Within r²SCAN+rVV10, TlIF6 (R-3) is found to have a unit cell volume (hexagonal axes, Z = 3) of 385.7 Å³ and a volume per atom of 16.07 Å³.
Within PBE+D3(BJ), SrZrTe₆ (No. 38) is found to have a cell volume V of 464.5 Å³ and a number of atoms in the cell of 16.
Within HSE06, CuGeSiP₃ (No. 8) is found to have a unit-cell volume of 223.0 Å³ and a number of atoms in the cell of 12.
Within MACE-MPA-0 (machine-learned potential), CdHg₃SSe₃ (No. 38) is found to have a unit cell volume of 478.1 Å³ and a number of atoms in the cell of 16.
cubic perovskite strontium germanate was studied in HSE06, where its cell volume equals 54.70 Å³ and its number of atoms in the cell equals 5.
Within HSE06, Ti₃Zn₂Sn (No. 123) is found to have a volume of the unit cell (Z = 1) of 99.75 Å³.
Within PET-MAD-S 1.6 (machine-learned potential), RaAu₂F₆ (No. 71) is found to have a unit cell volume (18 atoms) of 320.8 Å³.
Within r²SCANh, Mg₂Zn₃O₅ (No. 5) is found to have a unit cell volume of 234.5 Å³, a number of formula units Z of 2 and a volume per atom of 11.73 Å³.
MnIr₄CuGa₂ (No. 123) was studied in PET-OMat-S (machine-learned potential) (remark: not the ground state), where its cell volume V equals 110.3 Å³ and its number of formula units Z equals 1.
Sr₂CdBi₂ (No. 36) was studied in PET-MAD-S 1.6 (machine-learned potential), where its volume of the unit cell equals 712.2 Å³, its number of formula units Z equals 4 and its volume per atom equals 35.61 Å³.
Within MACE-MPA-0 (machine-learned potential), RhAl₂ (No. 139) is found to have a cell volume of 85.07 Å³, a number of atoms in the cell of 6 and a volume per atom of 14.18 Å³.
Ti2BC (P21/m) was studied in r²SCAN+rVV10, where its cell volume (Z = 2) equals 83.79 Å³.
lithium hexafluorosilicate (Li₂SiF₆) (No. 149) was studied in r²SCANh, where its unit cell volume equals 86.58 Å³ and its number of formula units Z equals 1.
Al₄NPSb₂ (No. 160) was studied in PBE, where its conventional cell volume (hexagonal axes, 24 atoms) equals 544.4 Å³.
Nb₄VS₈ (No. 194) was studied in r²SCAN+rVV10, where its volume of the conventional unit cell (26 atoms) equals 466.4 Å³.
Y4AgGa3 (Imm2) was studied in r2SCAN, where its unit cell volume equals 386.9 Å³ and its number of formula units Z equals 2.
NbSi₃C₂Ge₂ (No. 115) was studied in SevenNet-l3i5 (machine-learned potential), where its unit cell volume (8 atoms) equals 122.0 Å³.
Zn₂LaAs₂ (No. 164) was studied in PBEsol, where its unit-cell volume equals 106.7 Å³, its number of atoms in the cell equals 5 and its volume per atom equals 21.33 Å³.
Within PBE, wurtzite indium antimonide (No. 186) is found to have a unit cell volume (Z = 2) of 146.1 Å³.
Within MS2, PbHfS₃ (No. 221) is found to have a cell volume V (Z = 1) of 120.1 Å³ and a volume per atom of 24.01 Å³.
Within PBEsol, KHg₂Cl₅ (No. 71) is found to have a conventional cell volume (Z = 2) of 397.2 Å³.
Within PBEsol, ScInGaN₃ (No. 156) is found to have a conventional cell volume of 66.39 Å³ and a number of atoms in the cell of 6.
Within r2SCAN, Hf5N4 (I4/m) is found to have a unit cell volume of 230.9 Å³ and a number of formula units Z of 2.
Within r2SCAN, La₂ZrCu (No. 65) is found to have a cell volume V (Z = 4) of 440.3 Å³ and a volume per atom of 27.52 Å³.
strontium fluoroberyllate (SrBeF₄) (No. 88) was studied in r2SCAN, where its volume of the conventional unit cell (Z = 4) equals 294.0 Å³ and its volume per atom equals 12.25 Å³.
PdMoS₄ (No. 74) was studied in PBEsol, where its unit-cell volume equals 457.7 Å³ and its number of formula units Z equals 4.
gold(I) phosphide (Au₃P) (No. 164) was studied in PBEsol, where its unit cell volume equals 141.5 Å³ and its number of atoms in the cell equals 8.
Ti₂Cr₃Si (No. 194) was studied in r2SCAN, where its cell volume V (12 atoms) equals 158.5 Å³.
ScGeMoO6 (P42nm) was studied in r²SCAN+U, where its volume of the unit cell equals 193.9 Å³ and its number of atoms in the cell equals 18.
Co₄NiSi₁₀ (No. 12) was studied in PBE, where its volume of the unit cell (30 atoms) equals 386.7 Å³.
Within r²SCAN+rVV10, Cs₄CrAgAs₃ (No. 6) is found to have a volume of the conventional unit cell of 627.3 Å³ and a number of formula units Z of 2.
Within r²SCAN+rVV10, PtTeICl (No. 11) is found to have a unit cell volume (Z = 2) of 207.6 Å³.